- ReB2-type WB2 (space group P63/mmc): DFT-r2SCAN unit cell volume 57.31 Å³, number of atoms in the cell 6, volume per atom 9.553 Å³
- cubic CrN: DFT-PBE (remark: not the ground state; doubtful) unit cell volume 71.22 Å³, number of atoms in the cell 8
- Cs2Na2TiTe4 (space group P4_2/mcm, tetragonal): DFT-r2SCAN unit cell volume 778.3 Å³, number of atoms in the cell 18
- InZrN2 (space group P4/mmm, tetragonal): DFT-PBEsol unit cell volume (Z = 1) 49.86 Å³
- FeBeSi (space group P3_212, trigonal): DFT-r2SCAN unit cell volume 86.22 Å³, number of atoms in the cell 9
- Ti5In2N3 (space group R-3m, rhombohedral): PET-OMat-S (machine-learned potential) unit cell volume (hexagonal axes, 30 atoms) 406.5 Å³
- Zn3PBr2F (space group Pm, monoclinic): r2SCAN+rVV10 unit cell volume (7 atoms) 175.8 Å³, volume per atom 25.11 Å³
- pseudobrookite-type Al2TiO5: DFT-HSE06 unit cell volume (Z = 4) 323.2 Å³
- TiTa4B10 (space group C2/m, monoclinic): DFT-r2SCAN unit cell volume 1133 Å³, number of formula units Z 8, volume per atom 9.440 Å³
- CdPb4Te5 (space group I4/mmm): DFT-PBEsol unit cell volume 644.1 Å³, number of atoms in the cell 20
- Ti8C4N (space group R-3m, rhombohedral): DFT-r2SCAN unit cell volume (hexagonal axes, Z = 3) 474.2 Å³, volume per atom 12.16 Å³
- NaFe3O2F6 (space group P2_1/c, monoclinic): PBE+U unit cell volume 286.1 Å³, number of formula units Z 2
- Pt3Cu2 (space group R-3m): DFT (LDA) unit cell volume (hexagonal axes) 201.6 Å³, number of formula units Z 3, volume per atom 13.44 Å³
- fluorite-type AuAl2: DFT-r2SCAN unit cell volume 217.1 Å³, number of formula units Z 4
- TlSr2AsCl2 (space group P-6m2, hexagonal): MACE-MPA-0 (machine-learned potential) unit cell volume (Z = 1) 195.0 Å³, volume per atom 32.51 Å³
- InAlB2N4 (space group Pmm2, orthorhombic): AM05 unit cell volume 72.37 Å³, number of atoms in the cell 8, volume per atom 9.046 Å³